DFT results

Formula, Functional, Shortest distance across the interface [angstrom]
BaAu2P4 (001)/cadmium telluride (110), r²SCAN+rVV10, 2.53